Calculated properties

r2SCAN with HSE06 band edges predicts that a-Al2O3 with a crystalline ZrC overlayer, interfacial oxygen 2 nm⁻² (remark: a learned potential made the glass; doubtful) has a p-SBH of 4.864 eV.
r2SCAN with HSE06 band edges predicts that a-Al2O3 with an IrNi overlayer (remark: a learned potential made the glass; doubtful) has a p-SBH of 3.81 eV.
r2SCAN with hybrid band edges gives a-Ba0.7Al0.3O1.15 deposited on 4H-SiC (remark: a learned potential made the glass) a hole tunneling barrier of 1.42 eV.
r2SCAN with HSE06 band edges predicts that a-Al2O3 with a Nb3Ir overlayer (remark: a learned potential made the glass; doubtful) has a p-SBH of 4.343 eV.
r2SCAN+rVV10 with HSE06 band edges predicts that ML Bi2Se3/Hf (10-10) (remark: the sheet didn't stay whole; this method failed a lab check: a barrier's change between two contacts, against spectra) has a p-SBH of 1.342 eV.
r2SCAN with HSE06 band edges predicts that Bi3Co on amorphous HfO2 (remark: a learned potential made the glass; doubtful) has a p-SBH of 3.485 eV.
r2SCAN with HSE06 band edges predicts that CoRu on amorphous HfO2 (remark: a learned potential made the glass; doubtful) has a p-SBH of 3.47 eV.
r2SCAN with HSE06 band edges gives a-HfSiO4 with a Hf3V overlayer (remark: a learned potential made the glass; doubtful) a p-SBH of 4.725 eV.
r2SCAN with HSE06 band edges predicts that largely disordered Ca3Ba on amorphous HfO2 with 2 O/nm² between them (remark: a learned potential made the glass; doubtful) has a p-SBH of 4.656 eV.
r2SCAN with HSE06 band edges gives a-HfSiO4 with a Ni3Ir overlayer (remark: a learned potential made the glass; doubtful) a p-SBH of 4.178 eV.